DFT results

[r²SCAN] La4SnCBi [Cmcm]: resistivity times mean free path along worst axis = 83.5 ×10⁻¹⁶ Ω m², spin polarisation of current = 9 %
[r²SCAN] LaMg3Pt2 [Immm]: resistivity times mean free path along worst axis = 35.6 ×10⁻¹⁶ Ω m²